DFT results

At the DFT-r2SCAN level, trigonal Ba3HfSn2O9 (barium hafnium tin oxide) [No. 164] (at 600 K) shows a lattice contribution to the thermal conductivity along a within one grain of size 100 nm of 3.0 W/(m K), a b-axis lattice thermal conductivity of a single 100 nm grain of 3.0 W/(m K) and a c-axis lattice thermal conductivity of a single 100 nm grain of 2.9 W/(m K). At the r²SCAN+U level, rhombohedral NiTi4(PO4)6 [No. 148] (at 600 K) shows a lattice contribution to the thermal conductivity along a within one grain of size 100 nm of 1.8 W/(m K), a b-axis lattice thermal conductivity of a single 100 nm grain of 1.8 W/(m K) and a c-axis lattice thermal conductivity of a single 100 nm grain of 1.5 W/(m K). At the DFT-r2SCAN level, orthorhombic CaMg2WN4 (calcium magnesium tungsten nitride) [No. 31] (at 600 K) shows a lattice contribution to the thermal conductivity along a within one grain of size 100 nm of 6.1 W/(m K), a b-axis lattice thermal conductivity of a single 100 nm grain of 3.6 W/(m K) and a c-axis lattice thermal conductivity of a single 100 nm grain of 5.3 W/(m K). At the DFT-r2SCAN level, melilite-type Y2Be2GeO7 (at 600 K) shows a lattice contribution to the thermal conductivity along a within one grain of size 100 nm of 2.4 W/(m K), a b-axis lattice thermal conductivity of a single 100 nm grain of 2.4 W/(m K) and a c-axis lattice thermal conductivity of a single 100 nm grain of 2.3 W/(m K). At the DFT-r2SCAN level, M′-type SmTaO4 (at 600 K) shows a lattice contribution to the thermal conductivity along a within one grain of size 100 nm of 3.3 W/(m K), a b-axis lattice thermal conductivity of a single 100 nm grain of 2.5 W/(m K) and a c-axis lattice thermal conductivity of a single 100 nm grain of 3.3 W/(m K). According to r²SCAN+rVV10, tetragonal Cu6TaNbTe8 (copper tantalum niobium telluride) [No. 115] (at 600 K) has a lattice contribution to the thermal conductivity along a within one grain of size 100 nm of 1.5 W/(m K), a b-axis lattice thermal conductivity of a single 100 nm grain of 1.5 W/(m K) and a c-axis lattice thermal conductivity of a single 100 nm grain of 1.5 W/(m K). According to r²SCAN+rVV10, RbPrSe2 [R-3m] (at 300 K) has a lattice contribution to the thermal conductivity along a within one grain of size 100 nm of 3.0 W/(m K), a b-axis lattice thermal conductivity of a single 100 nm grain of 3.0 W/(m K) and a c-axis lattice thermal conductivity of a single 100 nm grain of 1.4 W/(m K). According to DFT-r2SCAN, tetragonal NbO(PO4) (at 300 K) has a lattice contribution to the thermal conductivity along a within one grain of size 100 nm of 7.9 W/(m K), a b-axis lattice thermal conductivity of a single 100 nm grain of 7.9 W/(m K) and a c-axis lattice thermal conductivity of a single 100 nm grain of 4.8 W/(m K).